TiPdP (space group P-62m) by r2SCAN => CIELAB lightness L* 77, color coordinate a* 0.00, b* 5, CIELAB chroma C* 5
Ni7Si8 (space group P2/m) by r2SCAN => CIELAB lightness L* 76, color coordinate a* -1, b* 2, CIELAB chroma C* 2
TaBSe (space group R-3m) by r²SCAN+rVV10 => CIELAB lightness L* 69, color coordinate a* 9, b* -1, CIELAB chroma C* 9
TiTaV4 (space group F-43m) by r2SCAN => CIELAB lightness L* 85, color coordinate a* -4, b* 4, CIELAB chroma C* 6
Ca2GaSi2 (space group C2/m) by r2SCAN => CIELAB lightness L* 70, color coordinate a* -2, b* -4, CIELAB chroma C* 4
Sc2Au2Al (space group P4/mbm) by r2SCAN => CIELAB lightness L* 79, color coordinate a* 2, b* 0.00, CIELAB chroma C* 2
AgAu4Zn2Si (space group R-3m) by r2SCAN => CIELAB lightness L* 90, color coordinate a* 0.00, b* 2, CIELAB chroma C* 2
ZrAu3Zn2 (space group P-3m1) by r2SCAN => CIELAB lightness L* 81, color coordinate a* -2, b* 5, CIELAB chroma C* 5
LaNiPdSb2 (space group P4/nmm) by r2SCAN => CIELAB lightness L* 74, color coordinate a* 1, b* 4, CIELAB chroma C* 5
ScMo6S8 (space group R-3) by r2SCAN => CIELAB lightness L* 72, color coordinate a* 2, b* 2, CIELAB chroma C* 3
LaRh2AsP (space group P4/nmm) by r2SCAN => CIELAB lightness L* 72, color coordinate a* 6, b* 2, CIELAB chroma C* 6
LiNi6Si6 (space group P6/mmm) by r2SCAN => CIELAB lightness L* 73, color coordinate a* 4, b* 6, CIELAB chroma C* 7
Zr4AlSnN2 (space group P-6m2) by r2SCAN => CIELAB lightness L* 78, color coordinate a* -2, b* -2, CIELAB chroma C* 3
YHf3Zr2N6 (space group C2/m) by r2SCAN => CIELAB lightness L* 92, color coordinate a* -4, b* 16, CIELAB chroma C* 17
Cu5Zn (space group P-62m) by r2SCAN => CIELAB lightness L* 89, color coordinate a* 1, b* 7, CIELAB chroma C* 7
TaNb6Rh (space group Amm2) by r2SCAN => CIELAB lightness L* 84, color coordinate a* -1, b* 5, CIELAB chroma C* 5
Li6Au5Zn (space group C2/m) by r2SCAN => CIELAB lightness L* 90, color coordinate a* 1, b* 4, CIELAB chroma C* 4
Ba4Pd2Bi5 (space group P2/m) by r²SCAN+rVV10 => CIELAB lightness L* 73, color coordinate a* 1, b* -2, CIELAB chroma C* 2
Hf2ZrSi2 (space group P4/mbm) by r2SCAN => CIELAB lightness L* 75, color coordinate a* 1, b* 4, CIELAB chroma C* 4
Sc5ZrRh6 (space group Cmmm) by r2SCAN => CIELAB lightness L* 71, color coordinate a* 8, b* 13, CIELAB chroma C* 15
PdAgAu2 (space group P4/mmm) by r2SCAN => CIELAB lightness L* 78, color coordinate a* 8, b* 3, CIELAB chroma C* 8
LaIr3B2 (space group P6/mmm) by r2SCAN => CIELAB lightness L* 78, color coordinate a* -1, b* 9, CIELAB chroma C* 9
NiAu2Sn2 (space group I4_1/amd) by r2SCAN => CIELAB lightness L* 84, color coordinate a* 1, b* 7, CIELAB chroma C* 7
Hf3CoNi2 (space group P4/mmm) by r2SCAN => CIELAB lightness L* 72, color coordinate a* -1, b* 1, CIELAB chroma C* 1
CaMg5Pd2 (space group Immm) by r2SCAN => CIELAB lightness L* 91, color coordinate a* 0.00, b* 7, CIELAB chroma C* 7
VRuRh6 (space group P4/mmm) by r2SCAN => CIELAB lightness L* 90, color coordinate a* 0.00, b* 0.00, CIELAB chroma C* 1
La2CuZnSi2 (space group P-6m2) by r2SCAN => CIELAB lightness L* 73, color coordinate a* 4, b* 5, CIELAB chroma C* 6
Sc5GeBi4 (space group I4/m) by r²SCAN+rVV10 => CIELAB lightness L* 72, color coordinate a* 0.00, b* -3, CIELAB chroma C* 3
ZrMnAl2 (space group Cmcm) by r2SCAN => CIELAB lightness L* 78, color coordinate a* 1, b* 1, CIELAB chroma C* 1
Cu3MoS4 (space group P-43m) by r2SCAN => CIELAB lightness L* 61, color coordinate a* -4, b* -10, CIELAB chroma C* 11
Ca2LaRuC4 (space group C2/m) by r2SCAN => CIELAB lightness L* 69, color coordinate a* -4, b* -1, CIELAB chroma C* 4
YAg2Al2 (space group I4/mmm) by r2SCAN => CIELAB lightness L* 74, color coordinate a* 2, b* -1, CIELAB chroma C* 2